{"formula": "LaLi5", "sg": "F-43m", "xc": "HSE06", "volume of the conventional unit cell (Z = 4) [Å³]": 559.5, "volume per atom [Å³]": 23.31}